Simulation summary

Nb-Pd compound Nb9Pd (R-3m, #166) by r²SCAN+rVV10 => total magnetic moment 0.00 μB per formula unit
cubic MoO3 by DFT-r2SCAN => total magnetic moment 0.00 μB per formula unit
lithium strontium palladium hydride (LiSr2PdH6) (Fm-3m, #225) by DFT-r2SCAN => total magnetic moment 0.00 μB per formula unit
nickel silicide (Ni3Si) (Pm-3m, #221) by DFT-r2SCAN => total magnetic moment 0.00 μB per formula unit
YOF (P-3m1) by DFT-r2SCAN => total magnetic moment 0.00 μB per formula unit
NiPtO2 (R-3m) by DFT-r2SCAN => total magnetic moment 1.03 μB per formula unit
lithium iron gallium oxide (LiFeGa4O8) (P2/m, #10) by r²SCAN+U => total magnetic moment 0.00 μB per formula unit
FeAl(BO3)2 (R-3) by r²SCAN+U => total magnetic moment 0.00 μB per formula unit
barium lead iodide (BaPb2I6) (R-3, #148) by r²SCAN+rVV10 => total magnetic moment 0.00 μB per formula unit
gold tin selenide (Au2SnSe3) (Cc, #9) by r²SCAN+rVV10 => total magnetic moment 0.00 μB per formula unit
calcium cobalt gallium germanide (Ca2CoGa4Ge2) (I4/mmm, #139) by DFT-r2SCAN => total magnetic moment 0.00 μB per formula unit
Mn-Ru-Ga compound MnRu3Ga2 (Cmmm, #65) by DFT-r2SCAN => total magnetic moment 2.5 μB per formula unit
MgB2C2 (Imm2, #44) by DFT-r2SCAN => total magnetic moment 0.00 μB per formula unit
zirconium palladium gold carbide (Zr11PdAu3C10) (P-3, #147) by DFT-r2SCAN => total magnetic moment 0.00 μB per formula unit
Heusler VMn2Al by DFT-r2SCAN (remark: doubtful) => total magnetic moment 4.14 μB per formula unit
iron vanadium oxide (Fe2V2O7) (Fdd2, #43) by r²SCAN+U => total magnetic moment 0.00 μB per formula unit